First-principles data

crystal	symmetry	system	method	remark	result
MgNi4Sn	F-43m	-	r²SCAN	-	electronic density of states at the Fermi level N(EF) 1.00 per eV per atom
B3N3H3Br3	Pnma	-	r2SCAN+rVV10	-	mean onsite force constant of the boron atoms 534 N/m; mean onsite force constant of the nitrogen atoms 731 N/m; mean onsite force constant of the hydrogen atoms 269 N/m; mean onsite force constant of the bromine atoms 114 N/m
Li2CeSmSe4	P2/m	-	r²SCAN	-	average electron effective mass 0.59 mₑ
BaZnBiF	P4/nmm	-	HSE	-	theoretical energy gap 0.00 eV
C22H14	P21	C-site P (PC), 2a site at (0.4, 0.46, 0.58)	HSE	-	transition level ε(0/+) measured from the VBM 0.66 eV; transition level ε(0/+) measured down from the CBM 2.31 eV; transition level ε(−/0) measured from the VBM 2.52 eV; transition level ε(−/0) measured down from the CBM 0.45 eV
La3PtSi3	P-1	-	r²SCAN	-	cell parameter a 4.416 angstrom; b-axis length 6.094 angstrom; c 13.59 angstrom
CuCo3(PO4)4	Pm	-	r2SCAN+U	-	principal component of the electric field gradient at the copper site -18.7 ×10²¹ V/m²; EFG asymmetry (Cu) 0.59; Cu quadrupolar coupling constant CQ (absolute value) 99.6 MHz; highest Cu NQR frequency 52.6 MHz
EuCo2Ga3	Cmcm	-	r²SCAN	-	mean interband ε″ (800–2500 nm) 31
CsRbPb2Bi2	Imm2	-	r2SCAN+rVV10	-	Bi quadrupolar coupling constant CQ (absolute value) 607 MHz; highest Bi NQR frequency 98.9 MHz
Li(110)/AlN(11-20) stack, fit 2	-	-	r2SCAN+rVV10	this method failed a lab check: work of separation	work of separation 1.51 J/m^2
La(SeO4)F	C2/m	-	r²SCAN	without LO-TO splitting	maximum zone-center phonon frequency (no LO-TO splitting) 931 cm⁻¹
C8H16CuN6O7	P-1	-	r2SCAN+rVV10	-	closest O–H contact distance 0.97 angstrom; closest N–H contact distance 1.02 angstrom; closest C–H contact distance 1.08 angstrom; closest C–O contact distance 1.23 angstrom; closest C–N contact distance 1.34 angstrom; closest Cu–N contact distance 1.96 angstrom
Ni3VSe4	P-43m	-	r²SCAN	-	elastic stiffness constant C11 84.2 GPa; elastic stiffness constant C12 23.0 GPa; elastic stiffness constant C44 18.1 GPa
ZnPS3/In2Se3-oct van der Waals heterostructure	-	-	r2SCAN+rVV10 with HSE06 band edges	this method failed a lab check: barrier for holes	valence band offset (In2Se3-oct relative to ZnPS3) -0.107 eV
RbNaMnCl4	P21/m	-	r2SCAN + SOC	-	magnetocrystalline anisotropy coefficient 0.025 MJ/m³; magnetic anisotropy ΔE 0.030 meV per magnetic atom
CdMnInCl5	C2/c	-	r2SCAN+U+rVV10	-	effective electron mass at 6° to the c direction 0.96 mₑ; effective mass of electrons at an angle of 6° to the normal of the (100) plane 3.4 mₑ; electron effective mass along b 13 mₑ
SrPtCuAl5	Imm2	-	r²SCAN	-	closest Cu–Al contact distance 2.34 angstrom; closest Pt–Al contact distance 2.41 angstrom; closest Sr–Cu contact distance 3.24 angstrom
perovskite NaFeF3	-	-	r2SCAN+U	-	square root of the per-axis mean-square displacement (MSD) of Na at 298 K 0.134 angstrom; square root of the per-axis mean-square displacement (MSD) of Fe at 298 K 0.089 angstrom; square root of the per-axis mean-square displacement (MSD) of F at 298 K 0.128 angstrom
Na4BiPu3S8	R-3m	-	r²SCAN	-	theoretical energy gap 0.89 eV
Ca3Rh(CN)3	P63/m	p-type conduction	HSE06 + SOC	-	(PF/τ)_max (300 K) 25 ×10¹⁰ W/(m K² s); (PF/τ)_max (600 K) 30 ×10¹⁰ W/(m K² s); (PF/τ)_max (900 K) 26 ×10¹⁰ W/(m K² s)
ZnVO3	C2/c	without spin polarization	GGA-PBEsol	-	density of states N(E) averaged over approximately EF ± 0.4 eV 0.653 states/eV per atom; energy relative to the ferromagnetically initialized configuration 112.2 meV per V atom
Pd2Sb	Cmc21	electrons	r2SCAN + SOC	The undoped crystal's own electrons and holes change the coefficient by 10 μV/K or more up to 10²¹ per cm³ at 300 K, up to 10²¹ at 600 K and up to 10²¹ at 900 K, and the second set's often at heavier doping and lower temperature too. Those values, of which some even have their sign reversed, hang on the overlap, and on giving electrons and holes the same relaxation time. HSE06 gives these bands no gap	(PF/τ)_max (300 K) 0.079 ×10¹⁰ W/(m K² s)
Ba2Pd3Ga4Sn	C222	Ga-site Al (AlGa) (site 1 of 3), site fraction 1/12	GGA-PBEsol	-	density of states N(E) averaged over approximately EF ± 0.4 eV 0.537 states/eV per atom
MgHg4S5	I-4m2	-	r2SCAN+rVV10 and r2SCAN	-	Tr(ε∞)/3 8.32
P2S7	P21/c	-	HSE	-	theoretical smallest direct band-gap energy Eg,dir 3.00 eV; theoretical Eg^SOC 2.95 eV
VMoS2Se2	Cm	-	rev-vdW-DF2	-	density of states N(E) averaged over approximately EF ± 0.4 eV 0.314 states/eV per atom; spin polarization near the Fermi level -19.36 %; maximum atom-resolved spin moment 0.735 μB
Mg2ZnTe3	Cc	gap: HSE06, wavelength: 440, thickness: 500	r2SCAN with independent particles and HSE06's gap	-	polarization anisotropy of the absorption onset 0.02 eV; absorption coefficient at 440 nm 0.00 per μm; theoretical maximum solar cell efficiency for a film 500 nm thick 5.8 %; IPA optical dielectric constant 5.79; Abbe number (νd) 9.65
Hf2Sn3Te10	P-3m1	+2% biaxial strain in the (0001) plane, other dimensions held	r2SCAN+D3(BJ)	-	average nearest-neighbor distance ⟨dNN⟩ 2.940 angstrom; minimum first-shell distance around Sn 2.955 angstrom; longest Sn bond length in the first coordination shell 2.960 angstrom
CeAcTaN4	Cmcm	-	r²SCAN	-	mean atomic volume 15.3 Å3/atom
TlGaF6	R-3	-	HLE17	-	theoretical lowest direct bandgap 3.971 eV
TaNb2Mo3	P4/mmm	-	PBEsol + SOC	-	intraband plasma frequency Ωp 7.9 eV; ⟨v_F²⟩^(1/2) 0.84 ×10⁶ m/s; density of states at the Fermi level for both spins 0.55 per eV per atom; electron-phonon coupling strength 0.26; transport EPC parameter 0.26; phonon energy at 50% of the integrated transport EPC strength λtr 24 meV
Lu2Si2O7	P41212	F on O's site	the study of a defect (r2SCAN, against HSE06's band edges)	-	ΔHf of the defect at EF = E_VBM + Eg/2 in its most favorable growth limit 0.16 eV